Task: estimate the DFT (r2SCAN) result for amorphous SiO2/largely crystalline HfO2 with an oxide layer of 50% Ga and 50% Gd (remark: a learned potential made the glass).
Answer: threshold voltage shift ΔVth -0.247 V, extra thickness 2.367 Å and energy per cation relative to the crystalline oxide 0.031 eV